Computed values

- Pb5SSe4 (P-1): HSE06 hybrid DFT volume of the unit cell (10 atoms) 287.8 Å³, volume per atom 28.78 Å³